Calculated properties

Compound	Symmetry	Case	Functional	Remark	Calculated VBM–CBM gap [eV]	measured
B4CrPr	Pbam, no. 55	-	DFT-HSE06	4f levels left out	0.00	-
Na3Ag2AuF6	C2/m	+1.6% biaxial strain in the (001) plane, other dimensions held	DFT-PBEsol	-	2.01	-
2H-molybdenum ditelluride	P6_3/mmc, no. 194	-	HSE06 with spin-orbit coupling	-	1.15	band gap = 1.0 eV (indirect, bulk)
FeIrRh3	P2_1/m, no. 11	-	DFT-r2SCAN	-	0.00	-
SrCaMgAsP	Cmc21	-	DFT (LDA)	-	0.74	-
alpha-quartz SiO2	P3221	+1.5% shear strain between [0001] and [11-20]	DD-r2SCANH	-	10.30	unstrained SiO2 (hexagonal, P3121): band gap = 8.9 eV (direct)
AgPd2Zn	Fm-3m, no. 225	16 GPa	optB88-vdW	-	0.00	-
As4CdIn4S	R3m, no. 160	-	r2SCAN+rVV10	-	0.16	-
Mg5Pd6Sn	P2/m	-	DFT-HSE06	-	0.00	-
K3MoCl6 (potassium hexachloromolybdate(III))	P2_1/c, no. 14	-	DFT-HSE06	-	3.74	-
Hf2MgN6Ti3	C2/m, no. 12	-	DFT-r2SCAN	-	0.00	-
CuMn2O5	C2/c	-	r2SCAN+U+rVV10	-	1.06	-